* zircon-type YAsO4 in I41/amd: revPBE unit cell volume 331.0 Å³, number of formula units Z 4
* ZrPtGe in P-43m: DFT (PBEsol) volume of the conventional unit cell 242.0 Å³, number of atoms in the cell 12
* W<sub>3</sub>Nb in No. 123: DFT (LDA) cell volume (4 atoms) 62.74 Å³, volume per atom 15.68 Å³
* γ-caesium tin bromide: SCAN+rVV10 unit cell volume 718.8 Å³, number of formula units Z 4